Calculations on LiNbO3-type magnesium metasilicate (at a pressure of 4.5 GPa) with GGA-PBEsol yield a lowest optical-branch frequency at the BZ center (negative for an imaginary mode) of 274.2 cm⁻¹, a lattice thermal conductivity (κxx + κyy + κzz)/3 at 300 K of 23.05 W/m·K, a phonon thermal conductivity κph in the plane normal to c at 300 K of 23.41 W/m·K, a lattice contribution to the c-axis thermal conductivity at 300 K of 22.35 W/m·K and a mean phonon thermal conductivity κph at 300 K, excluding phonon-isotope scattering of 23.47 W/m·K. Experimentally, MgSiO3 (enstatite, Pbca) at ambient pressure has a thermal conductivity of 4.5 W/(m K) (298 K, average of literature measurements, mostly 20-35 C) and a thermal conductivity of 4.34 W/(m K) (293 K).

Calculations on lanthanum scandium oxide (P-6m2) (keeping the LaYO3 lattice) with r²SCAN yield a lowest optical-branch frequency at the BZ center (negative for an imaginary mode) of -125.3 cm⁻¹.

Calculations on SrMg2F6 (P-31m) with GGA-PBEsol yield a lowest optical-branch frequency at the BZ center (negative for an imaginary mode) of 107.0 cm⁻¹, an ε∞ (isotropic average) of 2.025, an orientationally averaged refractive index in the long-wavelength limit of 1.423 and a birefringence Δn (ne − no) of 0.000.

Calculations on AgIrW2 (Pmmm) with GGA-PBEsol yield a lowest optical-branch frequency at the BZ center (negative for an imaginary mode) of 98.11 cm⁻¹, a dimensionless electron–phonon coupling λel-ph of 0.480 and an average distance an electron travels between collisions at 300 K of 7.584 nm.

With MACE-MPA-0 (machine-learned potential), we obtain for InBa5 (P4/mmm) (-2.4% (100) biaxial strain) a lowest optical-branch frequency at the BZ center (negative for an imaginary mode) of 26.20 cm⁻¹.

With MACE-MPA-0 (machine-learned potential), we obtain for Cu3VS3Se (R3m) a lowest optical-branch frequency at the BZ center (negative for an imaginary mode) of 84.21 cm⁻¹.

Calculations on SnPb2STe2 (P3m1) (at a pressure of 6 GPa) with GGA-PBEsol yield a lowest optical-branch frequency at the BZ center (negative for an imaginary mode) of 60.78 cm⁻¹.

With GGA-PBEsol, we obtain for Zr6C2B (P-31m) a lowest optical-branch frequency at the BZ center (negative for an imaginary mode) of 155.1 cm⁻¹, a phonon-limited basal-plane resistivity at 300 K of 33.15 uOhm cm, a phonon resistivity ρph parallel to c at T = 300 K of 48.51 uOhm cm, a dimensionless electron–phonon coupling λel-ph of 0.291 and an average distance an electron travels between collisions at 300 K of 4.830 nm.

With GGA-PBEsol, we obtain for zircon-type scandium orthovanadate (I4_1/amd) a lowest optical-branch frequency at the BZ center (negative for an imaginary mode) of 97.51 cm⁻¹, a lattice thermal conductivity (κxx + κyy + κzz)/3 at 300 K of 3.713 W/m·K, a phonon thermal conductivity κph in the plane normal to c at 300 K of 3.794 W/m·K, a lattice contribution to the c-axis thermal conductivity at 300 K of 3.552 W/m·K and a mean phonon thermal conductivity κph at 300 K, excluding phonon-isotope scattering of 3.716 W/m·K.

With PET-OMAD-S (machine-learned potential), we obtain for CuAlSe2 (P42/m) a lowest optical-branch frequency at the BZ center (negative for an imaginary mode) of 42.10 cm⁻¹.

With GGA-PBEsol, we obtain for Fe3Ta2Ti (P4/mmm) a lowest optical-branch frequency at the BZ center (negative for an imaginary mode) of 78.20 cm⁻¹.

Calculations on Ir2Na (Fd-3m) with HSE yield a lowest optical-branch frequency at the BZ center (negative for an imaginary mode) of -75.62 cm⁻¹.

Calculations on RbHg4Bi3 (P4/mmm) with SevenNet-l3i5 (machine-learned potential) yield a lowest optical-branch frequency at the BZ center (negative for an imaginary mode) of 12.29 cm⁻¹.

With r²SCAN, we obtain for Ca3AlGa2Si2NbO14 (C2) (uniaxially strained by +1% along [100], zero transverse strain) a lowest optical-branch frequency at the BZ center (negative for an imaginary mode) of 58.18 cm⁻¹, an ε∞ (isotropic average) of 3.281 and an orientationally averaged refractive index in the long-wavelength limit of 1.811.

Calculations on Sc2YSe3 (P-3m1) with MACE-MPA-0 (machine-learned potential) yield a lowest optical-branch frequency at the BZ center (negative for an imaginary mode) of 84.46 cm⁻¹.

Calculations on In4BP5 (I-4m2) with PET-MAD-S 1.6 (machine-learned potential) yield a lowest optical-branch frequency at the BZ center (negative for an imaginary mode) of 54.10 cm⁻¹.

With optB88-vdW, we obtain for SiSeH2 (Cm) a lowest optical-branch frequency at the BZ center (negative for an imaginary mode) of 86.26 cm⁻¹.

With GFN1-xTB (tight binding), we obtain for SnSi9 (I-4) (on the lattice of GeSi9) a lowest optical-branch frequency at the BZ center (negative for an imaginary mode) of 95.79 cm⁻¹.

Calculations on Al4CuPdCa2 (Amm2) with HSE yield a lowest optical-branch frequency at the BZ center (negative for an imaginary mode) of 104.7 cm⁻¹.

Calculations on In2CdSiO6 (R3) (keeping the ZnIn2SiO6 lattice) with GGA-PBEsol yield a lowest optical-branch frequency at the BZ center (negative for an imaginary mode) of 116.8 cm⁻¹, an ε∞ (isotropic average) of 4.497, an orientationally averaged refractive index in the long-wavelength limit of 2.121 and a birefringence Δn (ne − no) of -0.073.

Calculations on SrCuFeB2 (I-4m2) with SevenNet-l3i5 (machine-learned potential) yield a lowest optical-branch frequency at the BZ center (negative for an imaginary mode) of 91.83 cm⁻¹.

Calculations on Mg5Sn2 (C2/m) with PET-OMAD-S (machine-learned potential) yield a lowest optical-branch frequency at the BZ center (negative for an imaginary mode) of 64.74 cm⁻¹.

Calculations on bismuth selenide bromide (P6_3mc) (+2.25% equibiaxial strain in (0001), other strain components zero) with HSE06+D3 yield a lowest optical-branch frequency at the BZ center (negative for an imaginary mode) of 14.97 cm⁻¹.

With optPBE-vdW, we obtain for CsCl-type rhodium aluminide (+1% (111) biaxial strain) a lowest optical-branch frequency at the BZ center (negative for an imaginary mode) of 251.8 cm⁻¹.

With PET-OMAD-S (machine-learned potential), we obtain for BeRbAs (P6_3/mmc) a lowest optical-branch frequency at the BZ center (negative for an imaginary mode) of 64.19 cm⁻¹.

Calculations on AuCuTlRbI4 (C2) (uniaxially strained by -1% along [100]) with HSE yield a lowest optical-branch frequency at the BZ center (negative for an imaginary mode) of 19.12 cm⁻¹.

Calculations on WCo2Si6 (C222) with GGA-PBEsol yield a lowest optical-branch frequency at the BZ center (negative for an imaginary mode) of -48.74 cm⁻¹.

Calculations on BeAg2GeTe4 (I-42m) with GGA-PBEsol yield a lowest optical-branch frequency at the BZ center (negative for an imaginary mode) of 37.12 cm⁻¹.

With GGA-PBEsol, we obtain for ZrNb2CN2 (I4mm) a lowest optical-branch frequency at the BZ center (negative for an imaginary mode) of 148.2 cm⁻¹.

With GGA-PBEsol, we obtain for Pt5InGa (P4/mmm) a lowest optical-branch frequency at the BZ center (negative for an imaginary mode) of 63.09 cm⁻¹, a phonon resistivity ρph parallel to c at T = 300 K of 24.73 uOhm cm, a dimensionless electron–phonon coupling λel-ph of 0.476 and an average distance an electron travels between collisions at 300 K of 6.012 nm.

With PET-OMat-S (machine-learned potential), we obtain for Pd3W (I4/mmm) (at a pressure of 10 GPa) a lowest optical-branch frequency at the BZ center (negative for an imaginary mode) of 130.2 cm⁻¹.

Calculations on InAl8 (I4/mmm) with GGA-PBEsol yield a lowest optical-branch frequency at the BZ center (negative for an imaginary mode) of 79.90 cm⁻¹.